Computed values

crystal & symmetry & functional & result \\
\hline
GeSi3 & C2/m & DFT-PBEsol & unit cell volume 330.0 Å³; number of atoms in the cell 16 \\
Rb$_{3}$BrI$_{2}$ & P$\bar{3}$m1 & PBEsol+D3(BJ) & unit cell volume 255.8 Å³; number of atoms in the cell 6 \\
Hf$_{2}$TaC$_{3}$ & Pnma & revTPSS & unit cell volume 284.4 Å³; number of formula units Z 4 \\
La2LuScO6 & Cm & DFT-PBE & unit cell volume 316.1 Å³; number of formula units Z 2; volume per atom 15.81 Å³ \\
Rb3Ag2CaF9 & P-3m1 & DFT (r2SCAN) & unit cell volume 254.1 Å³; number of formula units Z 1 \\
Cu$_{11}$O$_{3}$ & I$\bar{4}$m2 & DFT (r2SCAN) & unit cell volume 672.6 Å³; number of formula units Z 4 \\
CeRu2CP & Cmcm & DFT (r2SCAN) & unit cell volume 302.2 Å³; number of formula units Z 4 \\
GaAlNP & R3m & r2SCAN+D4 & unit cell volume (hexagonal axes, 12 atoms) 179.6 Å³ \\